First-principles data

Formula & Space group & System & Method & Remark & Result \\
\hline
MgZnTe2 & R3m & holes & r²SCAN with spin–orbit coupling & - & highest power factor over relaxation time (300 K) 6.6 ×10¹⁰ W/(m K² s); highest power factor over relaxation time (600 K) 19 ×10¹⁰ W/(m K² s); highest power factor over relaxation time (900 K) 33 ×10¹⁰ W/(m K² s) \\
Sr2ZrO4 & Pbam & electrons & r²SCAN with spin–orbit coupling & - & highest power factor over relaxation time (300 K) 4.0 ×10¹⁰ W/(m K² s); highest power factor over relaxation time (600 K) 11 ×10¹⁰ W/(m K² s); highest power factor over relaxation time (900 K) 20 ×10¹⁰ W/(m K² s) \\
LaY$_2$In$_3$Te$_6$ & C2/m & free carriers (electrons) & r²SCAN with spin–orbit coupling & The undoped crystal's own electrons and holes change the coefficient by 10 μV/K or more up to 10¹⁸ per cm³ at 300 K, up to 10²⁰ at 600 K and up to 10²⁰ at 900 K, and the second set's often at heavier doping and lower temperature too. Those values, of which some even have their sign reversed, hang on the gap, and on giving electrons and holes the same relaxation time. r2SCAN usually makes a gap too narrow. HSE06 gives these bands a gap of 0.28 eV & highest power factor over relaxation time (300 K) 19 ×10¹⁰ W/(m K² s); highest power factor over relaxation time (600 K) 39 ×10¹⁰ W/(m K² s); highest power factor over relaxation time (900 K) 52 ×10¹⁰ W/(m K² s) \\
BaMg(SeO$_4$)$_2$ & R$\bar{3}$ & free carriers (electrons) & r²SCAN with spin–orbit coupling & - & highest power factor over relaxation time (300 K) 3.0 ×10¹⁰ W/(m K² s); highest power factor over relaxation time (600 K) 8.2 ×10¹⁰ W/(m K² s); highest power factor over relaxation time (900 K) 14 ×10¹⁰ W/(m K² s) \\
Sr6GeO8 & Fm-3m & holes & r²SCAN with spin–orbit coupling & - & highest power factor over relaxation time (300 K) 31 ×10¹⁰ W/(m K² s); highest power factor over relaxation time (600 K) 47 ×10¹⁰ W/(m K² s); highest power factor over relaxation time (900 K) 50 ×10¹⁰ W/(m K² s) \\
SrLa2S2F4 & I4/mmm & holes & r²SCAN with spin–orbit coupling & - & highest power factor over relaxation time (300 K) 8.1 ×10¹⁰ W/(m K² s); highest power factor over relaxation time (600 K) 31 ×10¹⁰ W/(m K² s); highest power factor over relaxation time (900 K) 57 ×10¹⁰ W/(m K² s) \\
α-Mg$_3$Bi$_2$ & - & positive charge carriers (holes) & r²SCAN with spin–orbit coupling & The undoped crystal's own electrons and holes change the coefficient by 10 μV/K or more up to 10²⁰ per cm³ at 300 K, up to 10²⁰ at 600 K and up to 10²⁰ at 900 K, and the second set's often at heavier doping and lower temperature too. Those values, of which some even have their sign reversed, hang on the overlap, and on giving electrons and holes the same relaxation time. r2SCAN can close a real gap. HSE06 gives these bands no gap & highest power factor over relaxation time (300 K) 2.5 ×10¹⁰ W/(m K² s); highest power factor over relaxation time (600 K) 9.0 ×10¹⁰ W/(m K² s); highest power factor over relaxation time (900 K) 18 ×10¹⁰ W/(m K² s) \\
Sr$_2$IrTaO$_6$ & C2/m & positive charge carriers (holes) & r²SCAN with spin–orbit coupling & - & highest power factor over relaxation time (300 K) 20 ×10¹⁰ W/(m K² s); highest power factor over relaxation time (600 K) 33 ×10¹⁰ W/(m K² s); highest power factor over relaxation time (900 K) 38 ×10¹⁰ W/(m K² s) \\
GeO & Pbcm & positive charge carriers (holes) & r²SCAN with spin–orbit coupling & - & highest power factor over relaxation time (300 K) 9.6 ×10¹⁰ W/(m K² s); highest power factor over relaxation time (600 K) 23 ×10¹⁰ W/(m K² s); highest power factor over relaxation time (900 K) 40 ×10¹⁰ W/(m K² s) \\
Sr(SCN)$_2$ & C2/c & free carriers (electrons) & HSE06 with spin–orbit coupling & - & highest power factor over relaxation time (300 K) 22 ×10¹⁰ W/(m K² s); highest power factor over relaxation time (600 K) 32 ×10¹⁰ W/(m K² s); highest power factor over relaxation time (900 K) 40 ×10¹⁰ W/(m K² s) \\
pyrargyrite (Ag$_3$SbS$_3$) & - & free carriers (electrons) & r²SCAN with spin–orbit coupling & The undoped crystal's own electrons and holes change the coefficient by 10 μV/K or more up to 10¹⁸ per cm³ at 900 K, and the second set's often at heavier doping and lower temperature too. Those values hang on the gap, and on giving electrons and holes the same relaxation time. r2SCAN usually makes a gap too narrow. HSE06 gives these bands a gap of 1.64 eV & highest power factor over relaxation time (300 K) 11 ×10¹⁰ W/(m K² s); highest power factor over relaxation time (600 K) 30 ×10¹⁰ W/(m K² s); highest power factor over relaxation time (900 K) 44 ×10¹⁰ W/(m K² s) \\
KAlAs$_2$O$_7$ & P$\bar{1}$ & positive charge carriers (holes) & HSE06 with spin–orbit coupling & The holes are so heavy that they may hop rather than move in bands, which the calculation assumes & highest power factor over relaxation time (300 K) 7.8 ×10¹⁰ W/(m K² s); highest power factor over relaxation time (600 K) 9.3 ×10¹⁰ W/(m K² s); highest power factor over relaxation time (900 K) 9.6 ×10¹⁰ W/(m K² s) \\
elpasolite Cs$_2$NaHoCl$_6$ & - & positive charge carriers (holes) & r²SCAN with spin–orbit coupling & - & highest power factor over relaxation time (300 K) 25 ×10¹⁰ W/(m K² s); highest power factor over relaxation time (600 K) 37 ×10¹⁰ W/(m K² s); highest power factor over relaxation time (900 K) 42 ×10¹⁰ W/(m K² s) \\
MgAl2S4 & R-3m & electrons & HSE06 with spin–orbit coupling & - & highest power factor over relaxation time (300 K) 24 ×10¹⁰ W/(m K² s); highest power factor over relaxation time (600 K) 66 ×10¹⁰ W/(m K² s); highest power factor over relaxation time (900 K) 110 ×10¹⁰ W/(m K² s) \\
Mg$_3$ZnO$_4$ & Cmmm & positive charge carriers (holes) & r²SCAN with spin–orbit coupling & - & highest power factor over relaxation time (300 K) 58 ×10¹⁰ W/(m K² s); highest power factor over relaxation time (600 K) 77 ×10¹⁰ W/(m K² s); highest power factor over relaxation time (900 K) 84 ×10¹⁰ W/(m K² s) \\
monoclinic BaBiO$_3$ & C2/m & free carriers (electrons) & HSE06 with spin–orbit coupling & - & highest power factor over relaxation time (with a coefficient of at least 100 microvolt per K, 300 K) 4.3 ×10¹⁰ W/(m K² s); highest power factor over relaxation time (with a coefficient of at least 100 microvolt per K, 600 K) 20 ×10¹⁰ W/(m K² s) \\
davanite (K$_2$TiSi$_6$O$_{15}$) & - & positive charge carriers (holes) & r²SCAN with spin–orbit coupling & The holes are so heavy that they may hop rather than move in bands, which the calculation assumes & highest power factor over relaxation time (300 K) 8.7 ×10¹⁰ W/(m K² s); highest power factor over relaxation time (600 K) 9.6 ×10¹⁰ W/(m K² s); highest power factor over relaxation time (900 K) 9.5 ×10¹⁰ W/(m K² s) \\
KAuSe & Cmcm & positive charge carriers (holes) & HSE06 with spin–orbit coupling & - & highest power factor over relaxation time (300 K) 7.9 ×10¹⁰ W/(m K² s); highest power factor over relaxation time (600 K) 20 ×10¹⁰ W/(m K² s); highest power factor over relaxation time (900 K) 31 ×10¹⁰ W/(m K² s) \\
AgAs2 & P21/c & electrons & r²SCAN with spin–orbit coupling & The undoped crystal's own electrons and holes change the coefficient by 10 μV/K or more up to 10¹⁸ per cm³ at 600 K and up to 10¹⁹ at 900 K, and the second set's often at heavier doping and lower temperature too. Those values hang on the gap, and on giving electrons and holes the same relaxation time. r2SCAN usually makes a gap too narrow. HSE06 gives these bands a gap of 0.95 eV & highest power factor over relaxation time (300 K) 20 ×10¹⁰ W/(m K² s); highest power factor over relaxation time (600 K) 52 ×10¹⁰ W/(m K² s); highest power factor over relaxation time (900 K) 79 ×10¹⁰ W/(m K² s) \\
Ga$_4$AlSb$_5$ & R3m & free carriers (electrons) & r²SCAN with spin–orbit coupling & The undoped crystal's own electrons and holes change the coefficient by 10 μV/K or more up to 10¹⁸ per cm³ at 900 K, and the second set's often at heavier doping and lower temperature too. Those values hang on the gap, and on giving electrons and holes the same relaxation time. r2SCAN usually makes a gap too narrow. HSE06 gives these bands a gap of 0.76 eV & highest power factor over relaxation time (300 K) 11 ×10¹⁰ W/(m K² s); highest power factor over relaxation time (600 K) 33 ×10¹⁰ W/(m K² s); highest power factor over relaxation time (900 K) 69 ×10¹⁰ W/(m K² s) \\
alpha-Sn$_2$P$_2$O$_7$ & - & free carriers (electrons) & r²SCAN with spin–orbit coupling & - & highest power factor over relaxation time (with a coefficient of at least 100 microvolt per K, 300 K) 8.4 ×10¹⁰ W/(m K² s) \\
Cu2GaBSe4 & I-4 & holes & r²SCAN with spin–orbit coupling & - & highest power factor over relaxation time (with a coefficient of at least 100 microvolt per K, 300 K) 13 ×10¹⁰ W/(m K² s) \\
Ag$_2$HgSiTe$_2$Se$_2$ & C2 & free carriers (electrons) & HSE06 with spin–orbit coupling & - & highest power factor over relaxation time (300 K) 4.7 ×10¹⁰ W/(m K² s); highest power factor over relaxation time (600 K) 16 ×10¹⁰ W/(m K² s); highest power factor over relaxation time (900 K) 29 ×10¹⁰ W/(m K² s) \\
ordered HgTe0.25Se0.25S0.5 & #121 & hole transport & r²SCAN with spin–orbit coupling & The undoped crystal's own electrons and holes change the coefficient by 10 μV/K or more up to 10¹⁹ per cm³ at 300 K, up to 10²⁰ at 600 K and up to 10²⁰ at 900 K, and the second set's often at heavier doping and lower temperature too. Those values, of which some even have their sign reversed, hang on the gap, and on giving electrons and holes the same relaxation time. r2SCAN usually makes a gap too narrow & highest power factor over relaxation time (with a coefficient of at least 100 microvolt per K, 300 K) 6.0 ×10¹⁰ W/(m K² s); highest power factor over relaxation time (with a coefficient of at least 100 microvolt per K, 600 K) 29 ×10¹⁰ W/(m K² s) \\